Crystal	Symmetry	Functional	Remark	Magnetic moment per formula unit [μB]
InNaK2As2	Ibam, #72	r²SCAN+rVV10	-	0.00
BiOsHf2	P4/mmm, #123	r2SCAN	-	0.00
Ag2Pd5Sb	I4/mmm, #139	r2SCAN	-	0.00
rock-salt cadmium telluride	Fm-3m, #225	r2SCAN	-	0.00
BiSiTe3	R-3, #148	r²SCAN+D4	-	0.00
Y3MgO	Pm-3m	r2SCAN	-	0.00
NiCoNa2O4	C2/m, #12	PBEsol	another spin order may be lower	1.00
NiRh2	P-3m1, #164	PBEsol+SOC	another spin order may be lower	0.53
AuCsSe2	P4/mbm, #127	r2SCAN	-	0.00
alpha-Cu2BaSe2	-	HSE06+D3	-	0.00
Ni6PtPd2Mn3	C2/m, #12	PBEsol	another spin order may be lower	14.12
BeMgTe2	Pca21, #29	r²SCAN+rVV10	-	0.00
Co6Gd6AsP16	I-43m, #217	PBE+U	another spin order may be lower	42.25
KUF6	R-3	r2SCAN	another spin order may be lower	1.00
AgCoS2O8	P-1, #2	r²SCAN+U	-	0.00
NiPd	R-3m, #166	AM05	-	1.02
DyK2Cl5	Pnma, #62	r²SCAN+rVV10	4f moments left out	0.00
ZnRh5Fe4	P4/mmm, #123	LAK	another spin order may be lower	18.10
CdCsAs	P63/mmc, #194	HSEsol	-	0.00
magnesium cobalt hydride (Mg2CoH5)	C2/m, #12	r2SCAN	-	0.00
Fe13Si2	C2/m, #12	r2SCAN	-	32.43
Al6Fe5	Immm, #71	PBEsol	other calculations of this phase find no net moment	4.19
AmVO4	Fddd	r2SCAN	-	0.00
Be9C3N2	Pnnm, #58	r²SCANh	-	0.00